Simulation summary

Formula  Symmetry  Functional  Result
Y3Ir2In4  P-6  r2SCAN  interband ε2 (0.5 eV) 61; interband ε2 (0.75 eV) 45; interband ε2 (1 eV) 21; interband ε2 (1.25 eV) 18; interband ε2 (1.5 eV) 15; interband ε2 (2 eV) 24
Y3Pd2Ag3  P-62m  r2SCAN  interband ε2 (0.5 eV) 99; interband ε2 (0.75 eV) 48; interband ε2 (1 eV) 28; interband ε2 (1.25 eV) 21; interband ε2 (1.5 eV) 16; interband ε2 (2 eV) 11
Ni8SiB2  C2/m  r2SCAN  interband ε2 (3 eV) 9.4; interband ε2 (5 eV) 8.7
Ti3Co2Zn3  P-62m  r2SCAN  interband ε2 (0.5 eV) 106; interband ε2 (0.75 eV) 47; interband ε2 (1 eV) 43; interband ε2 (1.25 eV) 26; interband ε2 (1.5 eV) 26; interband ε2 (2 eV) 27
LaPd3Se4  Pm-3n  r2SCAN  interband ε2 (0.5 eV) 20; interband ε2 (0.75 eV) 7.4; interband ε2 (1 eV) 6.7; interband ε2 (1.25 eV) 7.1; interband ε2 (1.5 eV) 9.4; interband ε2 (2 eV) 13
YZrAs2  R-3m  r2SCAN  interband ε2 (0.5 eV) 11; interband ε2 (0.75 eV) 7.6; interband ε2 (1 eV) 7.7; interband ε2 (1.25 eV) 6.3; interband ε2 (1.5 eV) 6.7; interband ε2 (2 eV) 8.3
CrMnRu  Imma  r2SCAN  interband ε2 (3 eV) 25; interband ε2 (5 eV) 11
YZrNbN3  P2_1/m  r2SCAN  interband ε2 (3 eV) 8.5; interband ε2 (5 eV) 7.6
mercury  R-3m  r2SCAN  interband ε2 (3 eV) 18; interband ε2 (5 eV) 1.9
La6SnP2Te3  C2/m  r²SCAN+rVV10  interband ε2 (0.5 eV) 9.3; interband ε2 (0.75 eV) 5.6; interband ε2 (1 eV) 5.9; interband ε2 (1.25 eV) 6.6; interband ε2 (1.5 eV) 6.4; interband ε2 (2 eV) 4.4
CaCePt4  F-43m  r2SCAN  interband ε2 (0.5 eV) 35; interband ε2 (0.75 eV) 57; interband ε2 (1 eV) 45; interband ε2 (1.25 eV) 29; interband ε2 (1.5 eV) 30; interband ε2 (2 eV) 20
Hf2IrAl3  P6_3/mmc  r2SCAN  interband ε2 (0.5 eV) 39; interband ε2 (0.75 eV) 29; interband ε2 (1 eV) 27; interband ε2 (1.25 eV) 25; interband ε2 (1.5 eV) 21; interband ε2 (2 eV) 21
Y5Sb4S  I4/m  r²SCAN+rVV10  interband ε2 (3 eV) 9.9; interband ε2 (5 eV) 9.8
Y2Pt3AuSi4  P-4m2  r2SCAN  interband ε2 (0.5 eV) 36; interband ε2 (0.75 eV) 25; interband ε2 (1 eV) 18; interband ε2 (1.25 eV) 19; interband ε2 (1.5 eV) 18; interband ε2 (2 eV) 10
La2IrGa  P2_1/m  r2SCAN  interband ε2 (0.5 eV) 84; interband ε2 (0.75 eV) 63; interband ε2 (1 eV) 42; interband ε2 (1.25 eV) 30; interband ε2 (1.5 eV) 20; interband ε2 (2 eV) 11
Sc5Mo2C7  Cmmm  r2SCAN  interband ε2 (3 eV) 14; interband ε2 (5 eV) 8.0
Sc2MgZn2  P4/mbm  r2SCAN  interband ε2 (0.5 eV) 88; interband ε2 (0.75 eV) 62; interband ε2 (1 eV) 34; interband ε2 (1.25 eV) 22; interband ε2 (1.5 eV) 18; interband ε2 (2 eV) 20
Mg2Au8In  Immm  r2SCAN  interband ε2 (0.5 eV) 92; interband ε2 (0.75 eV) 101; interband ε2 (1 eV) 52; interband ε2 (1.25 eV) 33; interband ε2 (1.5 eV) 21; interband ε2 (2 eV) 12
Y3Ni2Rh2Si4  Immm  r2SCAN  interband ε2 (3 eV) 9.2; interband ε2 (5 eV) 8.5
LaPt7Sb2P2  I4/mmm  r2SCAN  interband ε2 (3 eV) 14; interband ε2 (5 eV) 6.9
Zr3PdC  Cmcm  r2SCAN  interband ε2 (3 eV) 9.2; interband ε2 (5 eV) 11
ScRuPdZn  Pmmm  r2SCAN  interband ε2 (0.5 eV) 18; interband ε2 (0.75 eV) 26; interband ε2 (1 eV) 26; interband ε2 (1.25 eV) 18; interband ε2 (1.5 eV) 19; interband ε2 (2 eV) 22
MgNiIn  P2_1/m  r2SCAN  interband ε2 (3 eV) 15; interband ε2 (5 eV) 5.5
TaAu4Zn5  P4/mmm  r2SCAN  interband ε2 (3 eV) 11; interband ε2 (5 eV) 6.4